Simulation summary

crystal; space group; theory; density of states at the Fermi level [per eV per atom]
rhombohedral Fe8Zr3Hf; R3m; r2SCAN; 0.55
shandite Sn2Rh3S2; R-3m; r2SCAN; 0.53
orthorhombic Ir2RuSc3Ge3; Amm2; r2SCAN; 0.34
Mg2Ir2Ga; Immm; r2SCAN; 0.33
orthorhombic TbAsSe; Pnma; r2SCAN; 0.005
orthorhombic FeB; Cmcm; r2SCAN; 0.46
hexagonal RhNi3CaC; P6/mmm; r2SCAN; 0.59
TiCo4Zn3; I4/mmm; r2SCAN; 0.49
rhombohedral InPd3Na2; R-3m; r2SCAN; 0.34
hexagonal PtFe2; P6_3/mmc; r2SCAN; 0.51
rhombohedral Sn2AuAs; R-3m; r2SCAN; 0.30
orthorhombic RuLaB2; Cmcm; r2SCAN; 0.43